compound, symmetry, theory, cell volume V [Å³], number of formula units Z, volume per atom [Å³]
Lu2CuGa8, P4/mmm, GGA-PBE, 201.1, 1, 18.28